First-principles data

skippenite (Bi2TeSe2), V_Bi | DFT-HSE06 (remark: further charges may be stable) | transition level (3+/1+) above Ev 0.23 eV | transition level (3+/1+) below Ec 0.97 eV | transition level (1+/3-) above Ev 0.47 eV | transition level (1+/3-) below Ec 0.73 eV
Be1 H4 O4 P2 [P4_12_12, No. 92], H_i | r2SCAN+rVV10 with HSE06 band edges | donor level (1+/0) above Ev 4.10 eV | donor level (1+/0) below Ec 3.42 eV | acceptor level (0/1-) above Ev 4.34 eV | acceptor level (0/1-) below Ec 3.17 eV
monoclinic AlNbO4, Nb_Al | DD-RSH-CAM | double acceptor level (1-/2-) above Ev 5.55 eV | double acceptor level (1-/2-) below Ec 0.68 eV
Al1 Cu1 Se4 Zn2 [I-42m, No. 121], Co_Zn | DFT-HSE06 | acceptor level (0/1-) above Ev 2.09 eV | acceptor level (0/1-) below Ec 0.15 eV